1. Li$_2$PbCl$_4$ (I$\bar{4}$2d, No. 122): r²SCAN shifted to the HSE06 gap ordinary refractive index at 589 nm 1.93, refractive index along the c axis at 589 nm 1.88